DFT results

Formula & Symmetry & Functional & Surface energy of the lowest termination of the easiest face at the N-rich limit [J/m²] & Work function of the lowest termination of the easiest face at the N-rich limit [eV] \\
\hline
Hf4N & Pm-3m & r2SCAN meta-GGA & 1.71 & 3.51 \\